Within PET-OMat-S (machine-learned potential), monoclinic ordered Mg$_{0.5}$Hg$_{0.5}$S (C2/m) is found to have a cell volume V of 199.3 Å³ and a number of atoms in the cell of 8. cubic NiVSi (F$\bar{4}$3m) was studied in DFT-PBEsol, where its unit cell volume (Z = 4) equals 159.2 Å³. orthorhombic NiPdPtCr (Cmmm) was studied in DFT-PBE, where its volume of the conventional unit cell equals 220.5 Å³ and its number of formula units Z equals 4. Within r²SCAN+D4, tetragonal CdCl$_{2}$ (P4$_{2}$/nmc) is found to have a volume of the unit cell (6 atoms) of 148.9 Å³.